[PET-MAD-S 1.6 (machine-learned potential)] Cu₂Ga₂SeTe₃ (Fmm2): volume of the unit cell (32 atoms) = 830.4 Å³
[DFT-r2SCAN] Cu3AsO2Se2 (C2): unit cell volume (Z = 2) = 256.7 Å³